Q: What does r2SCAN give for BeWO$_{4}$ in F$\bar{4}$3m, no. 216?
A: The total magnetic moment is 0.00 μB/formula unit.

Q: What does PBE give for CoCdAs in P4/nmm, no. 129 (remark: another spin order may be lower)?
A: The total magnetic moment is 0.75 μB/formula unit.

Q: What does PBEsol give for double perovskite La$_{2}$ZnRhO$_{6}$?
A: The total magnetic moment is 0.96 μB/formula unit.

Q: What does r2SCAN give for Na$_{2}$Ca$_{5}$I$_{12}$ in C2/m, no. 12?
A: The total magnetic moment is 0.00 μB/formula unit.

Q: What does r2SCAN+rVV10 give for CuScInS$_{4}$ in Imma, no. 74 (remark: the magnetic order is undecided)?
A: The total magnetic moment is 0.23 μB/formula unit.

Task: estimate the r2SCAN result for Lu$_{2}$MgRu in P4/mmm, no. 123.
Answer: total magnetic moment 0.00 μB/formula unit

Task: estimate the r2SCAN result for BaV$_{3}$Rh$_{5}$ in P2$_{1}$/m, no. 11 (remark: the magnetic order is undecided).
Answer: total magnetic moment 1.69 μB/formula unit

Task: estimate the r2SCAN result for Y$_{5}$Fe$_{2}$Cu in I4/mcm, no. 140.
Answer: total magnetic moment 1.90 μB/formula unit